First-principles data

1. ZrNi3Ge2Si2 [Pm]: SevenNet-l3i5 (machine-learned potential) unit cell volume (Z = 1) 115.9 Å³
2. Cr3Al [Fm-3m]: DFT (r2SCAN) (remark: doubtful) unit cell volume (Z = 4) 216.3 Å³
3. WMoC [P-3m1]: r2SCAN+SOC unit cell volume 74.99 Å³, number of atoms in the cell 6
4. ZrPtGa [P-62m]: DFT-PBEsol unit cell volume 155.3 Å³, number of formula units Z 3
5. TiHfC2 [P3m1]: DFT-PBEsol unit cell volume (4 atoms) 53.32 Å³
6. ZrTa2 [I4/mmm]: DFT-PBEsol unit cell volume 115.0 Å³, number of formula units Z 2
7. Ba2SrAlO [P4/mmm]: DFT (r2SCAN) unit cell volume 155.5 Å³, number of atoms in the cell 5, volume per atom 31.10 Å³
8. In2ZrSe3 [P2_1/m]: rVV10 unit cell volume (12 atoms) 339.5 Å³